Calculated properties

## tin magnesium oxide Sn₃MgO₄ (space group Amm2)
rVV10 results
conventional cell volume (16 atoms): 295.9 Å³

## TiZnAl intermetallic (space group P6₃/mmc)
r²SCAN+D3(BJ)-ATM results
conventional cell volume: 90.70 Å³
number of atoms in the cell: 6

## TbFe₂GeN (space group Cmcm)
r2SCAN results
conventional cell volume: 283.0 Å³
number of atoms in the cell: 20

## lithium thallium iron chloride LiTlFe₂Cl₈ (space group C2/m)
r²SCAN+U+rVV10 results
unit cell volume: 637.4 Å³
number of formula units Z: 2